ThNa2P2 (P-3m1) by MACE-MPA-0 (machine-learned potential) => elastic constant C44 30.68 GPa, isotropic Poisson ratio (VRH) 0.255, isotropic aggregate V_P 4.229 km/s, speed of sound (shear waves, polycrystal) 2.425 km/s, θ_D from the mean sound velocity 275.0 K
MoFe3 (Pm-3n) by PBEsol => elastic constant C44 63.53 GPa, maximum site-projected spin moment 2.038 μ_B, isotropic Poisson ratio (VRH) 0.322, isotropic aggregate V_P 6.337 km/s, speed of sound (shear waves, polycrystal) 3.245 km/s, θ_D from the mean sound velocity 471.3 K
HgCd5Te6 (P31m) by PET-OMat-S (machine-learned potential) => elastic constant C44 11.00 GPa, isotropic Poisson ratio (VRH) 0.323, isotropic aggregate V_P 2.917 km/s, speed of sound (shear waves, polycrystal) 1.492 km/s, θ_D from the mean sound velocity 150.1 K
GaNi3Co4 (I4/mmm) by MACE-MPA-0 (machine-learned potential) => elastic constant C44 116.3 GPa, isotropic Poisson ratio (VRH) 0.305, isotropic aggregate V_P 5.853 km/s, speed of sound (shear waves, polycrystal) 3.099 km/s, θ_D from the mean sound velocity 460.0 K